First-principles data

According to HISS, Mg2Ge4S3Se3 [Cm] has a unit cell volume of 511.7 Å³ and a number of formula units Z of 2.

According to DFT (r2SCAN), Cm6ReO12 [R-3] has a unit-cell volume (hexagonal axes, 57 atoms) of 840.8 Å³.

According to MACE-MPA-0 (machine-learned potential), Be2SnGeBi4 [I-4] has a conventional cell volume of 473.4 Å³ and a number of atoms in the cell of 16.

At the r2SCAN+rVV10 level, orthorhombic KSCN shows a unit-cell volume (Z = 4) of 322.9 Å³ and a volume per atom of 20.18 Å³.